Computed values

PbY₂Zn₂ in P4/mbm, No. 127 / PET-OMAD-S (machine-learned potential) / cell volume V (10 atoms) 225.5 Å³